Calculated properties

We ran DFT (PBEsol) on Na2LaBiSe4 (space group P2/m) and found that its softest optical mode frequency at q = 0 (negative if unstable) is 47.01 cm⁻¹, its mean high-frequency relative permittivity is 7.853 and its static refractive index n(0) averaged over directions is 2.802.

When triclinic AsCl2Br (space group P1, no. 1) is calculated with HSE06+D3, the softest optical mode frequency at q = 0 (negative if unstable) is 34.07 cm⁻¹.

When MgZn3Se4 (space group P-43m) is calculated with WC, the softest optical mode frequency at q = 0 (negative if unstable) is 61.63 cm⁻¹.

We ran DFT (PBEsol) on CuAl2-type Zr2Ni (+1.5% uniaxial deformation along [110]) and found that its softest optical mode frequency at q = 0 (negative if unstable) is 124.5 cm⁻¹.

We ran DFT (PBEsol) on tetragonal CsAgCaTe2 (space group I-4m2, no. 119) and found that its softest optical mode frequency at q = 0 (negative if unstable) is 43.00 cm⁻¹, its mean high-frequency relative permittivity is 5.890, its static refractive index n(0) averaged over directions is 2.427 and its birefringence (n_e − n_o) is -0.118.

When tetragonal LaGa2 (space group I4_1/amd, no. 141) is calculated with PET-MAD-S 1.6 (machine-learned potential), the softest optical mode frequency at q = 0 (negative if unstable) is -33.21 cm⁻¹.

We ran MEAM (force field) on monoclinic Co2Fe3 (space group C2/m, no. 12) and found that its softest optical mode frequency at q = 0 (negative if unstable) is 97.86 cm⁻¹.

When tetragonal Ag2AuCu (space group P4/mmm, no. 123) is calculated with DFT (PBEsol), the softest optical mode frequency at q = 0 (negative if unstable) is 72.48 cm⁻¹, the 300 K lattice-scattering resistivity in the basal plane is 2.515 μΩ-cm, the phonon resistivity ρ_ph parallel to c at T = 300 K is 2.773 μΩ-cm, the electron-phonon mass enhancement parameter λ is 0.161 and the electronic mean free path ℓ at 300 K is 34.84 nm.

When CaSnP2 (space group I-42d) is calculated with PET-OMat-S (machine-learned potential), the softest optical mode frequency at q = 0 (negative if unstable) is 89.02 cm⁻¹.

We ran r2SCAN meta-GGA on tetragonal YNi2GeP (space group I4mm, no. 107) and found that its softest optical mode frequency at q = 0 (negative if unstable) is 113.4 cm⁻¹.

When tetragonal LaFe2C2 (space group I4/mmm, no. 139) (+4.5% (001) biaxial strain) is calculated with DFT (PBEsol), the softest optical mode frequency at q = 0 (negative if unstable) is 99.21 cm⁻¹.

We ran HSE06 hybrid DFT on cubic FePdNi4 (space group F-43m, no. 216) (remark: doubtful: the run may have ended in a false, metastable or unconverged electronic or spin state) and found that its softest optical mode frequency at q = 0 (negative if unstable) is 50.40 cm⁻¹.

When alpha-NbO2 (space group I4_1/a, no. 88) (+0.5% (001) biaxial strain) is calculated with r2SCAN meta-GGA, the softest optical mode frequency at q = 0 (negative if unstable) is 73.28 cm⁻¹.

When rhombohedral ordered Mg0.2Hg0.8Se0.2Te0.8 (space group R3m, no. 160) is calculated with r2SCAN meta-GGA, the softest optical mode frequency at q = 0 (negative if unstable) is 16.29 cm⁻¹.

We ran SevenNet-0 (machine-learned potential) on tetragonal SnZnO2 (space group I4_1/amd, no. 141) and found that its softest optical mode frequency at q = 0 (negative if unstable) is -274.8 cm⁻¹.

When hexagonal BiSeCl (space group P6_3mc, no. 186) is calculated with HSE06+D3, the softest optical mode frequency at q = 0 (negative if unstable) is 13.15 cm⁻¹.

When ScSbS (space group P4/nmm) is calculated with SOGGA, the softest optical mode frequency at q = 0 (negative if unstable) is 48.76 cm⁻¹.

When tetragonal GeSi11 (space group P-4m2, no. 115) is calculated with r2SCAN meta-GGA, the softest optical mode frequency at q = 0 (negative if unstable) is 86.10 cm⁻¹, the orientation-averaged phonon thermal conductivity at 300 K is 77.32 W/(m·K), the in-plane (⊥ c) lattice thermal conductivity at 300 K is 91.98 W/(m·K), the κ_L,c(300 K) is 48.01 W/(m·K) and the directionally averaged lattice thermal conductivity at 300 K without isotope scattering is 83.88 W/(m·K).

When hexagonal PtZn2Ge (space group P6_3/mmc, no. 194) is calculated with HSE06 hybrid DFT, the softest optical mode frequency at q = 0 (negative if unstable) is 43.99 cm⁻¹.

We ran HSE06 hybrid DFT on monoclinic KZnSO4F (space group C2/c, no. 15) and found that its softest optical mode frequency at q = 0 (negative if unstable) is -60.76 cm⁻¹.

When orthorhombic Nb2Au3 (space group Immm, no. 71) is calculated with DFT (PBEsol), the softest optical mode frequency at q = 0 (negative if unstable) is 63.96 cm⁻¹.

When rhombohedral ordered Mg0.2Zn0.8Se (space group R3m, no. 160) is calculated with r2SCAN meta-GGA, the softest optical mode frequency at q = 0 (negative if unstable) is 34.69 cm⁻¹, the orientation-averaged phonon thermal conductivity at 300 K is 13.00 W/(m·K), the in-plane (⊥ c) lattice thermal conductivity at 300 K is 14.54 W/(m·K) and the directionally averaged lattice thermal conductivity at 300 K without isotope scattering is 13.78 W/(m·K).

We ran DFT (PBEsol) on tetragonal MgSc2SiN4 (space group I-42m, no. 121) (cell parameters taken from MgGa2SiN4) and found that its softest optical mode frequency at q = 0 (negative if unstable) is 236.7 cm⁻¹, its mean high-frequency relative permittivity is 5.913, its static refractive index n(0) averaged over directions is 2.432 and its birefringence (n_e − n_o) is 0.047.

When orthorhombic YGa2 (space group Cmcm, no. 63) (cell parameters taken from ScGa2) is calculated with PET-OMAD-S (machine-learned potential), the softest optical mode frequency at q = 0 (negative if unstable) is 43.19 cm⁻¹.

When tetragonal ordered CuIn0.5Ga0.5Te2 (space group I-4, no. 82) is calculated with DFT (PBEsol), the softest optical mode frequency at q = 0 (negative if unstable) is 30.74 cm⁻¹.

We ran rVV10 on triclinic C2H8Cl2N4S2Zn (space group P-1, no. 2) and found that its softest optical mode frequency at q = 0 (negative if unstable) is 41.70 cm⁻¹.

We ran rVV10 on rhombohedral SnS2 (space group R-3m, no. 166) (+1.5% uniaxial deformation along [1-100]) and found that its softest optical mode frequency at q = 0 (negative if unstable) is 24.92 cm⁻¹.

We ran MACE-MPA-0 (machine-learned potential) on orthorhombic ScNi4In (space group Cmmm, no. 65) and found that its softest optical mode frequency at q = 0 (negative if unstable) is -42.88 cm⁻¹.

When tetragonal Mn2B (space group I4/mcm, no. 140) is calculated with DFT (PBEsol), the softest optical mode frequency at q = 0 (negative if unstable) is 243.1 cm⁻¹.

When Cd3ZnSe4 (space group R3m) (at 1 GPa) is calculated with DFT (PBEsol), the softest optical mode frequency at q = 0 (negative if unstable) is 26.72 cm⁻¹.

When rhombohedral PbCdSe2 (space group R-3m, no. 166) (+2% uniaxial deformation along [0001]) is calculated with r2SCAN meta-GGA, the softest optical mode frequency at q = 0 (negative if unstable) is 49.87 cm⁻¹.

We ran PET-OMat-S+D3(BJ) (machine-learned potential) on CdI2-type SiS2 (+1% strain along the [11-20] axis, no transverse cell relaxation) and found that its softest optical mode frequency at q = 0 (negative if unstable) is 228.0 cm⁻¹.